DFT results

r2SCAN+rVV10 gives rhombohedral Bi₂Sn₃Se₆ [R3̄m] a gap slope with pressure of -72.6 meV/GPa, a calculated gap slope with log volume of 2.90 eV, a calculated least direct gap slope with log volume of 3.48 eV and a hydrostatic bulk modulus of 40.0 GPa.